Calculated properties

## zirconium nitride Zr5N6 (space group C2/m, no. 12)
RPBE results
RPBE adsorption energy of H: -0.214 eV

## intermetallic HfZn3 (space group Cmcm, no. 63), (110)-oriented surface
RPBE results
RPBE adsorption energy of H: -0.12 eV